When the O self-interstitial (Oᵢ) in γ-Ca₃P₂O₈ is calculated with HSE06 (remark: further charges may be stable), the transition level above valence band (+1/0) is 1.20 eV, the transition level below conduction band (+1/0) is 6.29 eV, the transition level above valence band (0/-2) is 3.17 eV and the transition level below conduction band (0/-2) is 4.32 eV. We ran r2SCAN+rVV10 on TaCo₂S₃ in P2₁/m and found that its largest spin moment within a sphere is 1.73 μB. We ran DD-RSH-CAM with spin-orbit coupling on NaNbS2 in P63/mmc and found that its calculated band gap is 1.16 eV. We ran HSE06 on Rb3LiPtO4 in C2/c and found that its calculated band gap is 1.53 eV. When the (10-10) surface of Zr6SiSb2 in P-62m (19.5 Å film) is calculated with vdW-DF2, the density of states within about 0.2 eV of the Fermi level is 0.654 states/eV per atom. We ran r2SCAN on VCs₄Se₄ in I4₁/acd and found that its density is 4.36 g/cm³, its energy above competing phases is 18 meV/atom and its cohesive energy is 3.24 eV/atom. We ran HSE06 on ScPuBr4 in P-1 and found that its calculated band gap is 0.69 eV. We ran r2SCAN+rVV10 with HSE06 band edges on P4/mmm MnPt(001) on F-43m CdS(110) (remark: this method failed a lab check: a barrier's change between two metals on one substrate) and found that its electron barrier is -0.13 eV and its hole barrier is 2.24 eV. When Ti₂HfN₂ (010) in Immm (8.2-Å-thick slab) is calculated with HSE12s+SOC (remark: doubtful: it includes the strain energy of another functional's geometry), the surface energy is 2.02 J/m2. As measured, unstrained Nb2O5 (B, C2/c) has a refractive index of 2.64 (at 632.8 nm). We ran r2SCAN on Nb2O5 in C2/m (+0.8% uniaxial strain along [100]) and found that its lowest optical phonon at the zone centre (negative if imaginary) is 86.62 cm⁻¹, its mean electronic relative permittivity is 3.959 and its long-wavelength refractive index (mean over directions) is 1.990. When AuBa₂P in Fm-3m (evaluated at temperature T = 300 K) is calculated with r2SCAN+rVV10, the frequency below which heat is carried (50%) is 59 cm-1 and the frequency below which heat is carried (90%) is 106 cm-1. We ran r2SCAN on Sn₄Ge₇Si in P3m1 (biaxial ε_∥ = -2%, (0001) plane) and found that its lowest optical phonon at the zone centre (negative if imaginary) is 27.32 cm⁻¹.